{"compound": "CaPdIn6", "space_group": "P4/mmm", "method": "PBEsol+DMFT", "γ [mJ/(mol K²)]": 6.184}
{"compound": "rhombohedral Sr₃CaPtO₆", "space_group": "R-3c, #167", "method": "r2SCAN", "vibrational entropy at 50 K [J/(mol K)]": 15, "vibrational entropy at 100 K [J/(mol K)]": 64, "vibrational entropy at 200 K [J/(mol K)]": 166, "vibrational entropy at 298 K [J/(mol K)]": 250, "vibrational entropy at 600 K [J/(mol K)]": 422, "vibrational entropy at 1000 K [J/(mol K)]": 558}
{"compound": "Sr2PdPt3Ga4", "space_group": "P-4m2", "method": "r2SCAN", "energy above the hull (EAH) [meV per atom]": 0.0, "crystal binding energy relative to isolated atoms [eV per atom]": 4.52, "electronic DOS g(EF) [per eV per atom]": 0.46, "band-structure Sommerfeld coefficient γ_band [mJ/(mol K²)]": 10.9, "ρ [g/cc]": 9.61, "heat of formation with spin-orbit effects included [eV per atom]": -0.895}
{"compound": "orthorhombic HfTiN", "space_group": "Cmmm, #65", "method": "r2SCAN, harmonic, at constant volume", "Cv (r2SCAN, harmonic, T = 298 K) [J/(mol K)]": 60.9}
{"compound": "HfRu5Ga4", "space_group": "P4/mmm", "method": "r2SCAN", "energy above the hull (EAH) [meV per atom]": 55, "crystal binding energy relative to isolated atoms [eV per atom]": 5.35, "electronic DOS g(EF) [per eV per atom]": 0.65, "band-structure Sommerfeld coefficient γ_band [mJ/(mol K²)]": 15.3, "ρ [g/cc]": 11.26, "heat of formation with spin-orbit effects included [eV per atom]": -0.433}
{"compound": "rhombohedral trinickel diselenide (Ni3Se2)", "space_group": "R32, #155", "system": "(10-10) face, 5.1 Å thick", "method": "PBEsol+DMFT", "γ [mJ/(mol K²)]": 25.280}
{"compound": "hexagonal Ti₂AgC", "space_group": "P6₃/mmc, #194", "method": "r2SCAN", "energy above the hull (EAH) [meV per atom]": 55, "crystal binding energy relative to isolated atoms [eV per atom]": 5.49, "electronic DOS g(EF) [per eV per atom]": 0.62, "band-structure Sommerfeld coefficient γ_band [mJ/(mol K²)]": 5.84, "ρ [g/cc]": 6.34}
{"compound": "Zr2Pd2InBi", "space_group": "I-42d", "method": "r2SCAN", "vibrational entropy at 50 K [J/(mol K)]": 23.4, "vibrational entropy at 100 K [J/(mol K)]": 78.6, "vibrational entropy at 200 K [J/(mol K)]": 164.4, "vibrational entropy at 298 K [J/(mol K)]": 220.8, "vibrational entropy at 600 K [J/(mol K)]": 322.8, "vibrational entropy at 1000 K [J/(mol K)]": 399.0}
{"compound": "tetragonal CoAlGe", "space_group": "P4/nmm, #129", "method": "PBEsol+DMFT", "γ [mJ/(mol K²)]": 5.118}
{"compound": "V6NiAs", "space_group": "Pm-3", "method": "r2SCAN", "energy above the hull (EAH) [meV per atom]": 50, "crystal binding energy relative to isolated atoms [eV per atom]": 4.74, "electronic DOS g(EF) [per eV per atom]": 0.83, "band-structure Sommerfeld coefficient γ_band [mJ/(mol K²)]": 15.76, "ρ [g/cc]": 7.09}
{"compound": "tetragonal MnFeGe₂", "space_group": "P4/mmm, #123", "system": "-2.25% biaxial strain parallel to (100), zero out-of-plane strain", "method": "PBEsol+DMFT", "γ [mJ/(mol K²)]": 13.380}
{"compound": "tetragonal W₂TiB₂", "space_group": "P4/mbm, #127", "method": "PBEsol+DMFT", "γ [mJ/(mol K²)]": 2.920}